Calculations on HfCr₂ [Fd3̄m, No. 227] with PBEsol+DMFT yield an electronic specific-heat coefficient γ of 4.599 mJ/(mol K²). Calculations on VGe [P2₁3, No. 198] with PBEsol+DMFT yield an electronic specific-heat coefficient γ of 3.166 mJ/(mol K²). Calculations on CoPt₄Ni₃ [I4/mmm, No. 139] with PBEsol+DMFT yield an electronic specific-heat coefficient γ of 72.504 mJ/(mol K²). Calculations on A15 V3Si [Pm-3n] with PBEsol+DMFT yield an electronic specific-heat coefficient γ of 25.180 mJ/(mol K²). Experimentally, V3Si (Pm-3n) has a Sommerfeld coefficient of 55.6 mJ/(mol K²) (A15). Calculations on Hf₃NbCN₃ [Amm2, No. 38] with PBEsol+DMFT yield an electronic specific-heat coefficient γ of 6.032 mJ/(mol K²). With PBEsol+DMFT, we obtain for Pd₃Al [Pm3̄m, No. 221] an electronic specific-heat coefficient γ of 5.996 mJ/(mol K²). Calculations on Ta₂VFe₃ [R3̄m, No. 166] ((0001)-plane biaxial strain: +4.5%) with PBEsol+DMFT yield an electronic specific-heat coefficient γ of 23.682 mJ/(mol K²). Calculations on TaPdCu₄ [F4̄3m, No. 216] with PBEsol+DMFT yield an electronic specific-heat coefficient γ of 10.152 mJ/(mol K²). With PBEsol+DMFT, we obtain for TiZnSn [P6₃/mmc, No. 194] an electronic specific-heat coefficient γ of 16.692 mJ/(mol K²). With PBEsol+DMFT, we obtain for Ni₅In [P6̄2m, No. 189] (lattice fixed to that of Cu₅In) an electronic specific-heat coefficient γ of 75.06 mJ/(mol K²). Calculations on HfNbMn₂ [P4/mmm, No. 123] with PBEsol+DMFT yield an electronic specific-heat coefficient γ of 12.604 mJ/(mol K²). With PBEsol+DMFT, we obtain for Ti₂ZrMoS₈ [P2/m, No. 10] (under uniaxial strain of -2.25% in the [100] direction) an electronic specific-heat coefficient γ of 16.57 mJ/(mol K²). Calculations on CrV₃P₄ [Pm, No. 6] (lattice fixed to that of CrMn₃P₄) with PBEsol+DMFT yield an electronic specific-heat coefficient γ of 14.536 mJ/(mol K²). Calculations on WPdNi4 [F-43m] with PBEsol+DMFT yield an electronic specific-heat coefficient γ of 13.806 mJ/(mol K²). Calculations on Hf₂Ni [I4/mcm, No. 140] with PBEsol+DMFT yield an electronic specific-heat coefficient γ of 6.195 mJ/(mol K²). Calculations on MnCrIr₂ [P2/m, No. 10] with PBEsol+DMFT yield an electronic specific-heat coefficient γ of 11.592 mJ/(mol K²). Calculations on AgNi₅ [Pmmm, No. 47] with PBEsol+DMFT yield an electronic specific-heat coefficient γ of 134.04 mJ/(mol K²). With PBEsol+DMFT, we obtain for CaFeIrGe₂ [C2, No. 5] an electronic specific-heat coefficient γ of 30.345 mJ/(mol K²). With PBEsol+DMFT, we obtain for a slab cut parallel to the (100) plane of ScMnSi (about 8 Å thick, orientation given in the ordered crystal's axes, with vanadium in place of the outermost manganese) an electronic specific-heat coefficient γ of 10.494 mJ/(mol K²). With PBEsol+DMFT, we obtain for Ni₃In₄ [C2/m, No. 12] an electronic specific-heat coefficient γ of 10.521 mJ/(mol K²). Calculations on YTi₂N₃ [I4/mmm, No. 139] ((001)-plane biaxial strain: -1%) with PBEsol+DMFT yield an electronic specific-heat coefficient γ of 6.324 mJ/(mol K²). Calculations on Ir₂CoAl [P3m1, No. 156] with PBEsol+DMFT yield an electronic specific-heat coefficient γ of 12.120 mJ/(mol K²). Calculations on BaSrNiVO₆ [F4̄3m, No. 216] with PBEsol+DMFT yield an electronic specific-heat coefficient γ of 24.20 mJ/(mol K²). With PBEsol+DMFT, we obtain for Mn₂NiAl₂B₂ [Cmmm, No. 65] an electronic specific-heat coefficient γ of 12.166 mJ/(mol K²). Calculations on AuCd-type MoPt with PBEsol+DMFT yield an electronic specific-heat coefficient γ of 4.222 mJ/(mol K²). Calculations on LaCoGe3 [I4mm] with PBEsol+DMFT yield an electronic specific-heat coefficient γ of 4.980 mJ/(mol K²). Experimentally, LaCoGe3 (I4mm) has a Sommerfeld coefficient of 4.4 mJ/(mol K²). With PBEsol+DMFT, we obtain for Hf2SnNbSe8 [P3m1] an electronic specific-heat coefficient γ of 9.54 mJ/(mol K²). With PBEsol+DMFT, we obtain for TiNbP₂ [P3̄m1, No. 164] an electronic specific-heat coefficient γ of 9.408 mJ/(mol K²). Calculations on divanadium trisulfide (V₂S₃) [R3̄c, No. 167] with PBEsol+DMFT yield an electronic specific-heat coefficient γ of 6.875 mJ/(mol K²). Calculations on LaPtNiIn₂ [P4/nmm, No. 129] with PBEsol+DMFT yield an electronic specific-heat coefficient γ of 10.550 mJ/(mol K²). With PBEsol+DMFT, we obtain for SrNi₂In₃ [P6/mmm, No. 191] an electronic specific-heat coefficient γ of 10.656 mJ/(mol K²). Calculations on Ba3Ta2TiO9 [P-3m1] with PBEsol+DMFT yield an electronic specific-heat coefficient γ of 14.93 mJ/(mol K²).